Task: estimate the rSCAN result for the (010) surface of Pb5S3Te2 [R-3m] (8.7 Å film).
Answer: surface ionization energy 4.82 eV

Q: What does GFN1-xTB (tight binding) give for WCo3Si4 [R3]?
A: The lowest optical phonon at the zone centre (negative if imaginary) is 88.27 cm⁻¹.

Q: What does DFT-r2SCAN give for La2Sc [C2/m]?
A: The bulk modulus is 29 GPa.

Task: estimate the DFT-r2SCAN result for Cs4F12Pb3Tl [Im-3m].
Answer: mean interband ε2 from 800 to 2500 nm 0.86

Task: estimate the a learned potential, in random cells that it relaxed and DFT didn't result for Cu2HgS4Si [Pmn21] (pair: Cu Hg).
Answer: ordering energy by a learned potential, in cells that it relaxed and DFT didn't 27 meV per atom

Task: estimate the DFT-r2SCAN result for AgCu2PS4 [Pmn21] (at 300 K).
Answer: lattice thermal conductivity (a) 1.3 W/(m K), lattice thermal conductivity (b) 1.2 W/(m K) and lattice thermal conductivity (c) 1.3 W/(m K)

Q: What does rVV10 give for PbZnBr2I2 [C2/m]?
A: The lowest optical phonon at the zone centre (negative if imaginary) is 35.35 cm⁻¹.

Q: What does DFT-r2SCAN give for YScPt4Al2 [P-6m2]?
A: The field gradient Vzz (Al) is 3.06 ×10²¹ V/m², the field gradient's asymmetry (Al) is 0.00, the quadrupole coupling size (Al) is 10.8 MHz and the highest NQR line (Al) is 3.25 MHz.

Task: estimate the r2SCAN+U result for Ca4Fe9O17 [P1].
Answer: bulk over shear modulus 2.52, longitudinal sound speed 7.14 km/s, transverse sound speed 3.63 km/s, mean sound speed 4.07 km/s, Debye temperature 532 K and minimum lattice thermal conductivity 1.5 W/(m K)

Task: estimate the r2SCAN+rVV10 result for Cu2MoSe4 [P-42m].
Answer: isochoric specific heat at 298 K 0.303 J/(g K)

Task: estimate the DFT-r2SCAN result for Hf2Mn [C2/m].
Answer: plasma frequency 2.29 eV, rms Fermi velocity 2.35 ×10⁵ m/s, resistivity times mean free path 24.4 ×10⁻¹⁶ Ω m², lowest plasma frequency 1.09 eV, highest plasma frequency 3.41 eV and resistivity times mean free path along best axis 11.9 ×10⁻¹⁶ Ω m²

Q: What does DFT-r2SCAN give for PdSrZn [Pnma]?
A: The width of hyperbolic range is 0.00 eV and the mean interband ε2 from 800 to 2500 nm is 29.